Computed values

* KAgHg2Cl8 [P-1]: r²SCAN+rVV10 E<sub>f</sub> -0.94 eV atom⁻¹
* ordered In<sub>0.875</sub>Ga<sub>0.125</sub>P<sub>0.75</sub>As<sub>0.25</sub> [P3m1, trigonal], point defect Pb<sub>In</sub> (site 7 of 7), 1 out of 21: r²SCAN lattice parameter a 4.181 Å, lattice constant c 27.45 Å, mean dopant-site bond length (CN = 4) 2.686 Å, relative change in volume per atom 0.978 %
* SrNiSn [C2/m]: r²SCAN cell volume per atom 25.1 A^3/atom
* Al<sub>2</sub>BaO<sub>4</sub> [Ama2, orthorhombic]: AK13 average electronic part of the relative permittivity 2.713, orientationally averaged refractive index in the long-wavelength limit 1.647; vs measured: Al2BaO4 (P63): refractive index = 1.683 (at 589 nm)
* BaCu4As2 [Cmmm]: r²SCAN reflectivity for light of wavelength 450 nm 38 %, reflectivity for light of wavelength 550 nm 41 %, reflectivity for light of wavelength 633 nm 36 %, reflectivity for light of wavelength 650 nm 35 %
* Al4BSb5 [R3m]: r²SCAN E<sub>f</sub> -0.03 eV atom⁻¹
* Ba2Sc3Sn4 [P21/c]: r²SCAN bulk resistivity times mean free path along the axis where the product is largest 309 ×10⁻¹⁶ Ω m², transport spin polarization P<sub>t</sub> 48 %
* NiSb(0001)/TlErS<sub>2</sub>(0001) interface: r²SCAN+rVV10 with HSE06 band edges (remark: this method failed a lab check: a barrier's change between two metals on one substrate; 4f levels left out) Φ<sub>Bn</sub> 0.336 eV, Φ<sub>Bp</sub> 1.48 eV
* crystalline Ti<sub>3</sub>AlN<sub>4</sub> electrode on a-Al<sub>2</sub>O<sub>3</sub>: r²SCAN with HSE06 band edges (remark: a learned potential made the glass; doubtful) Φ<sub>Bp</sub> 4.971 eV
* OsSb<sub>2</sub>O<sub>6</sub> [C2/c, monoclinic], (100) surface plane: r²SCAN surface ionisation energy 5.07 eV
* In<sub>2</sub>MgSc<sub>9</sub> [P4/mmm, tetragonal]: r²SCAN number of electrons outside the atoms per formula unit 0.30
* PdRh<sub>2</sub>Mg<sub>2</sub>Sc<sub>5</sub> [P4/mbm, tetragonal]: r²SCAN DOS at E<sub>F</sub> 0.85 per eV per atom
* ZnAlON [Pca21], temperature: 300: r²SCAN lattice thermal conductivity along the most conductive direction at 300 K (BTE, r2SCAN) 31.60 W/m·K, average lattice thermal conductivity κ<sub>L</sub> at 300 K without isotope scattering (Boltzmann transport equation, r2SCAN) 29.06 W/m·K, 4-phonon to total scattering rate ratio for heat-carrying modes (phonon BTE, r2SCAN, 300 K) 4.8 %, phonon MFP at 50% of cumulative κ<sub>L</sub> at 300 K from the Boltzmann transport equation with r2SCAN 298.6 nm, κ<sub>L</sub> along a at 300 K (BTE, r2SCAN) 28.08 W/m·K, BTE-calculated b-direction phonon thermal conductivity κ<sub>ph</sub> at 300 K in r2SCAN 23.84 W/m·K
* K2CdPb [Cmcm]: r²SCAN spontaneous polarization P<sub>s</sub> 0.0 μC/cm²
* Zn<sub>3</sub>Rh<sub>4</sub>Si [I4/mmm, tetragonal]: r²SCAN optical dielectric constant (real part, 633 nm) 2.0, absorptive part ε<sub>2</sub> of the complex permittivity for 633 nm light 16
* Zn<sub>2</sub>PtSc<sub>3</sub> [P-3m1, trigonal]: r²SCAN dimensionless electron–phonon coupling (EPC) strength λ 0.53, relative contribution of the three lowest phonon branches to λ 51 %, superconducting transition temperature 0.97 K, anisotropic T<sub>c</sub> 1.2 K, McMillan superconducting critical temperature 1.2 K, Allen–Dynes T<sub>c</sub> 1.2 K
* IrAsBr2 [P3m1]: r²SCAN+rVV10 shifted to the HSE06 gap refractive index for 589 nm light polarised normal to the c axis 3.01, index of refraction along c at a wavelength of 589 nm 2.95
* K<sub>2</sub>B<sub>4</sub>O<sub>7</sub> [P-1, triclinic]: HSE06 theoretical E<sub>g</sub> (direct) 6.69 eV
* C<sub>19</sub>H<sub>9</sub>F<sub>6</sub>O<sub>3</sub>P [R-3c, rhombohedral], point defect Va<sub>O</sub>, reservoirs: phases into which the host would decompose: r²SCAN+rVV10 with HSE06 band edges E<sub>f</sub>(q = 0, E<sub>F</sub> = E<sub>VBM</sub>) 0.72 eV, E<sub>f</sub>(q = -1, E<sub>F</sub> = E<sub>VBM</sub>) 3.42 eV
* OsY<sub>6</sub>I<sub>10</sub> [P-1, triclinic]: r²SCAN+rVV10 theoretical minimum direct band gap with spin-orbit coupling 0.32 eV
* TiHf<sub>2</sub>Sc<sub>3</sub>N<sub>6</sub> [C2/m, monoclinic]: r²SCAN theoretical E<sub>g</sub> (with SOC) 0.00 eV
* NiPt<sub>5</sub>Fe<sub>4</sub> [P4/mmm, tetragonal]: PBEsol cell volume per atom 13.3 A^3/atom
* Ac<sub>2</sub>SmK<sub>3</sub>S<sub>6</sub> [C2/m, monoclinic]: r²SCAN+rVV10 K 3p PDOS per atom integrated over occupied states 6.0, VBM-referenced center of mass of the occupied K 3p partial DOS -12.42 eV, Sm 5d PDOS per atom integrated over occupied states 1.7, Ac 6d PDOS per atom integrated over occupied states 1.8, Ac 5f PDOS per atom integrated over occupied states 0.5, VBM-referenced center of mass of the occupied Ac 5f partial DOS -1.70 eV
* melilite-type MgBa<sub>2</sub>Si<sub>2</sub>O<sub>7</sub>, point defect F<sub>O</sub>, at (0.36, 0.86, 0.75) on a 4e lattice site: HSE06 (+1/-1) charge transition level above the VBM 4.85 eV, (+1/-1) charge transition level below the CBM 1.42 eV